DFT results

Within r2SCAN+rVV10, C8H10O8 [P21/c] is found to have an energy above the convex hull of 106 meV/atom, an energy of cohesion of 4.90 eV per atom and a volumetric mass density of 1.75 g/cm³.
Rh3Se4 [C2/m] was studied in DFT-r2SCAN, where its DOS at the Fermi level equals 0.36 per eV per atom.
AsOF [Cc] was studied in r2SCAN and r2SCAN+rVV10 (remark: signs depend on the cell's orientation), where its electronic contribution to the electro-optic coefficient r11 equals -0.97 pm/V, its electronic contribution to the electro-optic coefficient r62 equals 0.30 pm/V, its electronic contribution to the electro-optic coefficient r33 equals 0.01 pm/V, its electronic contribution to the electro-optic coefficient r53 equals -0.15 pm/V, its electronic contribution to the electro-optic coefficient r23 equals 0.33 pm/V and its electronic contribution to the electro-optic coefficient r42 equals 0.27 pm/V.
melt-quenched amorphous lanthanum gallium niobium oxide (La0.43Ga0.37Nb0.2O1.7) was studied in r2SCAN+rVV10 (remark: a learned potential made the glass), where its Cahill-Watson-Pohl minimum thermal conductivity at T = 300 K equals 0.81 W m-1 K-1, its high-temperature limit of the Cahill-Pohl minimum thermal conductivity equals 0.89 W m-1 K-1, its longitudinal sound velocity vl equals 4.75 km/s and its transverse sound velocity equals 2.35 km/s.
In experiments on Ta2B (I4/mcm), the band gap is 0 eV (C16 (Al2Cu type), a metal, no gap). Within DFT-HSE06, Ta2B [I4/mcm] is found to have a calculated E_gap of 0.00 eV.
Within r2SCAN+rVV10, NiTiTe2 [Cmce] is found to have a (ρλ)_max (worst transport axis) of 170 ×10⁻¹⁶ Ω m².
Ca2PdPt2 [Immm] was studied in DFT-r2SCAN, where its spectral width of the indefinite-permittivity range equals 0.00 eV and its average interband ε₂ between 800 and 2500 nm equals 27.
Within DFT-r2SCAN, CaMg2As2 [P-3m1] (at 300 K) is found to have a Λ_median of heat-carrying phonons of 26 nm, a median group velocity of heat-carrying phonons of 2.9 km/s and a median phonon lifetime (heat-carrying modes) of 9.5 ps.
Within DFT-r2SCAN, Ca2Pd3Au4 [Fmmm] is found to have a (ρλ)_max (worst transport axis) of 21.4 ×10⁻¹⁶ Ω m².
Ca2Rh3Cd [R-3m] (on the lattice of Ca2Rh3Zn) was studied in DFT-HSE06, where its calculated E_gap equals 0.00 eV.
RuNiPt6 [I4/mmm] was studied in rSCAN, where its density of states N(E) averaged over approximately EF ± 0.2 eV equals 1.478 states/eV per atom.
Within vdW-DF2, BaCaMo2O8 [I-4] is found to have an average volume per atom of 15.9 A^3/atom.
CaAg5 [F-43m] was studied in vdW-DF-cx, where its formation energy per atom equals -0.15 eV per atom.
An O-on-F substitution in cubic KY3F10 (Wyckoff site 32f, x = 0.39, y = 0.39, z = 0.39) was studied in r2SCAN with HSE06 band edges, where its (0/-1) defect level above the top of the valence band equals 3.51 eV and its (0/-1) defect level below the bottom of the conduction band equals 5.65 eV.
Within r2SCAN+rVV10, CoCd4Zn3Sn8Sb16 [I-4] is found to have a volumetric mass density of 5.76 g/cm³, an energy of cohesion of 2.77 eV per atom and a density of states at the Fermi level of 0.023 per eV per atom.
Within DFT-r2SCAN, NaAu2AlF6 [R-3] (remark: without LO-TO splitting) is found to have a highest optical phonon frequency at Γ of 557 cm-1.
La4Bi3Se [P2/c] was studied in r2SCAN+rVV10, where its formation energy per atom equals -1.53 eV per atom.
Cu on Hf's site in Cu2HfTe2S [C2/m] (in the growth that favours it most) was studied in r2SCAN with HSE06 band edges (remark: further charges may be stable), where its energy of defect formation with the Fermi level at the gap centre equals 1.42 eV.
A neutral Sc vacancy in Sc2MnAgC [P4/mmm] (30-atom cell, from the pure elements) was studied in r2SCAN+rVV10 (remark: not the ground state), where its defect formation energy equals 3.84 eV.
WMoO6 [R3m] was studied in DFT-r2SCAN, where its average volume per atom equals 14.1 A^3/atom.
Within DFT-r2SCAN, ScWTcOs [F-43m] is found to have a lightness (L*) of 82, a colour parameter a* of -1, a colour coordinate b* of -3 and a C* (CIELAB color) of 3.
Bi2Cu2O2TeS [P4mm] was studied in DFT-r2SCAN, where its per-atom electron population of the occupied S(3p) states equals 5.0 and its centroid of the occupied S 3p PDOS (E_VBM = 0) equals -4.07 eV.
Within DFT-r2SCAN, MoWF10 [P-1] is found to have a highest spin moment of any atom of 0.847 Bohr magnetons.
A K-on-Cd antisite in K2Cd(SeO3)2 [R-3m] (in the growth regime where the defect forms most readily) was studied in r2SCAN with HSE06 band edges (remark: further charges may be stable), where its energy of formation for net charge 0 with the electron chemical potential at the VBM equals 1.55 eV and its energy of formation for net charge -1 with the electron chemical potential at the VBM equals 2.93 eV.
Ni3PtCu [C2/m] was studied in DFT-r2SCAN, where its average net Bader charge per Ni atom equals 0.15 e, its average net Bader charge per Pt atom equals -0.62 e and its average net Bader charge per Cu atom equals 0.18 e.
C13H18BrClO3 [P2_1] was studied in r2SCAN+rVV10 shifted to the HSE06 gap, where its direct absorption edge (α = 1 μm⁻¹) equals 5.49 eV, its calculated absorption edge offset above Eg equals 0.04 eV, its direct absorption edge (α = 10 μm⁻¹) equals 5.65 eV, its α_direct at λ = 589 nm equals 0.00 per μm and its theoretical maximum power conversion efficiency of a 0.5 μm thick solar cell from direct absorption equals 0.0 %.
InAs/In0.4375Ga0.5625As0.25Sb0.75 on GaSb(001) was studied in HSE06 + SOC, where its CBM of In0.4375Ga0.5625As0.25Sb0.75 relative to InAs equals 0.555 eV, its VBM of InAs relative to In0.4375Ga0.5625As0.25Sb0.75 equals -0.563 eV, its calculated band gap Eg of InAs equals 0.263 eV and its calculated band gap Eg of In0.4375Ga0.5625As0.25Sb0.75 equals 0.254 eV.
Ti2Ta3Mo4 [P-3m1] was studied in DFT-r2SCAN, where its optical reflectivity R at 450 nm equals 53 %, its optical reflectivity R at 550 nm equals 54 %, its optical reflectivity R at 633 nm equals 56 % and its optical reflectivity R at 650 nm equals 57 %.
Within DFT-r2SCAN, Zr2Ag2GeSiAs2 [P-4m2] is found to have a Drude plasma frequency of 3.65 eV, a Fermi-surface rms average of vF of 7.24 ×10⁵ m/s, a bulk resistivity × electron mean free path of 28.5 ×10⁻¹⁶ Ω m², a lowest Drude plasma frequency of 1.67 eV, a largest principal value of ωp of 4.31 eV and a product of resistivity and electron mean free path along the most favourable axis of 21.2 ×10⁻¹⁶ Ω m².
Within r2SCAN+rVV10, a SnS2/MoTe2 van der Waals heterostructure (remark: unreliable, as it has next to no gap) is found to have an interlayer adhesion energy of 14.6 meV Å⁻², a d_int of 3.65 Å and an interfacial dipole shift of 0.0528 eV.
Within DFT-HSE06, HfTa(AsO4)3 [R3c] is found to have a calculated direct gap Eg^dir of 5.78 eV, a calculated Eg^SOC of 5.70 eV and a calculated minimum direct band gap with spin-orbit coupling of 5.73 eV.
Sr6Cu2N [P2_1/c] was studied in DFT-r2SCAN, where its average volume per atom equals 33.7 A^3/atom.